Calculated properties

Within DFT (r2SCAN), Y5Al3N8 (C2/m) is found to have a unit cell volume (Z = 2) of 409.8 Å³. Within SevenNet-0 (machine-learned potential), Ba2CaNbS6 (C2/m) is found to have a unit cell volume of 528.6 Å³, a number of atoms in the cell of 20 and a volume per atom of 26.43 Å³. CuPd2F6 (P42/mnm) was studied in DFT (r2SCAN), where its unit cell volume (18 atoms) equals 238.0 Å³ and its volume per atom equals 13.22 Å³. LiMnSb (P4/nmm) was studied in DFT (r2SCAN), where its unit cell volume equals 135.3 Å³ and its number of formula units Z equals 2. Mg4SSe2Te (C2/m) was studied in PET-OMAD-S (machine-learned potential), where its unit cell volume equals 334.2 Å³ and its number of formula units Z equals 2. Pb3SnTe4 (R-3m) was studied in DFT (PBEsol), where its unit cell volume (hexagonal axes) equals 788.2 Å³ and its number of atoms in the cell equals 24. CsRbTeSe (P3m1) was studied in DFT (PBEsol), where its unit cell volume equals 175.3 Å³ and its number of atoms in the cell equals 4. LaPdGe3 (P2/m) was studied in DFT (r2SCAN), where its unit cell volume (10 atoms) equals 209.5 Å³. Within DFT (PBEsol), Pd3TeSe5 (P31m) is found to have a unit cell volume (9 atoms) of 180.7 Å³. Ir2CoAl4 (P4/mmm) was studied in DFT (r2SCAN), where its unit cell volume (7 atoms) equals 100.5 Å³ and its volume per atom equals 14.36 Å³. WZn7 (Fm-3m) was studied in DFT (r2SCAN), where its unit cell volume (Z = 4) equals 457.6 Å³. Within r²SCAN+rVV10, Na3SmBr6 (R-3) is found to have a unit cell volume (hexagonal axes, 30 atoms) of 927.0 Å³. Within DFT (r2SCAN), Ba2CoPdN (P4/mmm) is found to have a unit cell volume of 114.5 Å³ and a number of formula units Z of 1. Within r²SCAN+U, CuIn2TiO6 (P21/c) is found to have a unit cell volume (20 atoms) of 221.4 Å³. Within DFT (PBE), TaV4SnC3 (Pmn21) is found to have a unit cell volume (18 atoms) of 219.8 Å³. Ti3Cu (Pm-3m) was studied in MACE-MPA-0 (machine-learned potential), where its unit cell volume (Z = 1) equals 62.38 Å³. CdAl2O4 (Pnma) was studied in DFT (r2SCAN), where its unit cell volume equals 263.2 Å³ and its number of atoms in the cell equals 28. BaWO2F4 (P2/c) was studied in DFT (r2SCAN), where its unit cell volume equals 999.7 Å³, its number of atoms in the cell equals 64 and its volume per atom equals 15.62 Å³. Ta2CN (Amm2) was studied in DFT (r2SCAN), where its unit cell volume equals 282.2 Å³, its number of atoms in the cell equals 24 and its volume per atom equals 11.76 Å³. HfIrCoAl (I-4m2) was studied in DFT (PBEsol), where its unit cell volume equals 116.2 Å³, its number of atoms in the cell equals 8 and its volume per atom equals 14.52 Å³. Within DFT (PBEsol), LiAcFeH6 (P3m1) is found to have a unit cell volume (9 atoms) of 86.18 Å³. Li3Mn3O4F4 (C2/m) was studied in PBE+U, where its unit cell volume (Z = 2) equals 308.6 Å³ and its volume per atom equals 11.02 Å³. Within DFT (r2SCAN), CdHg2ZnTe4 (R3m) is found to have a unit cell volume (hexagonal axes) of 808.1 Å³, a number of formula units Z of 3 and a volume per atom of 33.67 Å³. HfMn5Ni (I4mm) was studied in DFT (r2SCAN), where its unit cell volume (Z = 2) equals 206.9 Å³.